Computed values

Calculations on ordered Y$_{3}$PtSe$_{1.5}$S$_{0.5}$ (space group C2/m) with DFT (r2SCAN) yield a Bader volume averaged over Y sites of 15.6 Å^3, a Bader volume averaged over Pt sites of 35.0 Å^3, a Bader volume averaged over Se sites of 32.7 Å^3 and a Bader volume averaged over S sites of 28.5 Å^3.
With r2SCAN+rVV10, we obtain for Rb2ZnU3S8 (space group R3m) a Bader volume averaged over Rb sites of 29.2 Å^3, a Bader volume averaged over Zn sites of 15.9 Å^3, a Bader volume averaged over U sites of 19.8 Å^3 and a Bader volume averaged over S sites of 33.6 Å^3.
Calculations on the strontium silver fluoride Sr$_{2}$AgF$_{8}$ (space group Immm) with DFT (r2SCAN) yield a Bader volume averaged over Ag sites of 13.5 Å^3, a Bader volume averaged over Sr sites of 15.6 Å^3 and a Bader volume averaged over F sites of 12.5 Å^3.
With DFT (r2SCAN), we obtain for the Mg-Rh-Ga compound Mg$_{2}$Rh$_{2}$Ga$_{3}$ (space group C2/m) a Bader volume averaged over Mg sites of 6.4 Å^3, a Bader volume averaged over Rh sites of 25.1 Å^3 and a Bader volume averaged over Ga sites of 17.7 Å^3.